DFT results

Q: What does DFT (r2SCAN) give for Na3Mn2ScSe6 (#12)?
A: The Fermi-level density of states is 0.38 per eV per atom.

Task: estimate the DFT (r2SCAN) result for Tm2Ni21B6 (#225).
Answer: Fermi-level density of states 0.51 per eV per atom

Task: estimate the DFT (r2SCAN) result for MgNi4Rh (#216).
Answer: Fermi-level density of states 1.27 per eV per atom

Q: What does DFT (r2SCAN) give for PtCuAl (#12)?
A: The Fermi-level density of states is 0.34 per eV per atom.

Q: What does DFT (r2SCAN) give for Ca2CoGe2 (#12)?
A: The Fermi-level density of states is 0.34 per eV per atom.

Q: What does DFT (r2SCAN) give for Rh2PtZn4 (#139)?
A: The Fermi-level density of states is 0.17 per eV per atom.

Q: What does DFT (r2SCAN) give for CuHf4N3 (#166)?
A: The Fermi-level density of states is 0.25 per eV per atom.

Q: What does DFT (r2SCAN) give for MgPd7As2Te2 (#139)?
A: The Fermi-level density of states is 0.41 per eV per atom.